DFT results

According to HSE06+D3, monoclinic O32Pb7Ti12Zn [Cm] has a unit cell volume of 1380 Å³, a number of formula units Z of 2 and a volume per atom of 13.27 Å³.